First-principles data

compound & symmetry & method & remark & result \\
\hline
NPd$_2$V$_2$ & R-3m & r²SCAN & - & net magnetic moment 0.00 μB/formula unit \\
Se$_3$Tl$_2$ & C2/c & r²SCAN & - & magnetic moment 0.00 μB/formula unit \\
Ba$_2$IZn$_3$ & R-3m & r2SCAN+rVV10 & - & net magnetisation per formula unit 0.00 μ_B \\
Ni(HCO$_2$)$_2$·2H$_2$O & P2$_1$/c & r2SCAN+U & - & net moment 0.00 μB/formula unit \\
AsCs$_2$Se$_6$U & P-3m1 & r2SCAN+rVV10 & - & total spin moment 0.00 μB per formula unit \\
Cu2ZnCl4 & Pmn21 & r²SCAN & - & magnetic moment 0.00 μB/formula unit \\
FeRh$_2$Sn & I4/mmm & r²SCAN & - & net magnetic moment 4.13 μB per formula unit \\
rhombohedral Sb$_2$Te$_3$ & - & rev-vdW-DF2 & - & net magnetic moment 0.00 μB per formula unit \\
beta-FeB & Pnma & r2SCAN+D4 & in its own antiferromagnetic order & total magnetic moment per formula unit 0.00 μB \\
CdF$_6$Si & R-3 & r2SCAN+rVV10 & - & magnetic moment 0.00 μB per formula unit \\
Bi$_{17}$FeO$_{36}$Y$_6$ & P1 & r²SCAN & the magnetic order is undecided & magnetic moment 5.00 μB per formula unit \\
HfZr5Zn4 & P4mm & r²SCAN & - & total magnetic moment 0.00 μB/formula unit \\
CoGa2 & I4/mcm & r2SCAN+rVV10 & the magnetic order is undecided & total magnetic moment 1.07 μB per formula unit \\
Hf5CrMn6 & Immm & r²SCAN & doubtful; another spin order may be lower & total magnetic moment 14.50 μB per formula unit \\
Al$_3$Co$_2$Ir & P4/mmm & GGA-PBEsol & - & magnetic moment 0.26 μB/formula unit \\
BiO$_3$Rb & R-3 & r²SCAN & - & net magnetisation per formula unit 0.00 μ_B \\